Q: What does PET-MAD-S 1.6+D3(BJ) (machine-learned potential) give for brucite MgH2O2?
A: The unit cell volume is 39.02 Å³ and the number of formula units Z is 1.

Task: estimate the PET-OMat-S (machine-learned potential) result for Nb4GaSiN2 (#187).
Answer: unit cell volume 113.3 Å³ and number of formula units Z 1

Task: estimate the r2SCAN result for Ta2NbIn (#123).
Answer: unit cell volume (Z = 1) 75.16 Å³

Task: estimate the SevenNet-l3i5 (machine-learned potential) result for SiO2 (P6522).
Answer: unit cell volume (Z = 6) 331.4 Å³ and volume per atom 18.41 Å³

Q: What does PET-MAD-S 1.6+D3(BJ) (machine-learned potential) give for PS3F (#7)?
A: The unit cell volume (Z = 2) is 228.9 Å³.

Q: What does PET-OMat-S (machine-learned potential) give for ReCr8 (#139)?
A: The unit cell volume is 216.5 Å³ and the number of formula units Z is 2.

Task: estimate the PBE result for CaCdF4 (#59).
Answer: unit cell volume 166.8 Å³ and number of atoms in the cell 12

Q: What does r2SCAN give for VAl3 (I4/mmm)?
A: The unit cell volume (32 atoms) is 462.7 Å³.

Task: estimate the HSE06+D3(BJ) result for C12H10Cl2HgN2O4 (#2).
Answer: unit cell volume (Z = 1) 347.6 Å³

Task: estimate the PBEsol result for BaAu2As2 (#11).
Answer: unit cell volume 224.1 Å³ and number of formula units Z 2

Task: estimate the r2SCANh result for In26BN27 (#216).
Answer: unit cell volume 3240 Å³ and number of atoms in the cell 216

Task: estimate the r2SCAN+rVV10 result for KNaTl2Br8 (I-4).
Answer: unit cell volume 788.4 Å³, number of formula units Z 2 and volume per atom 32.85 Å³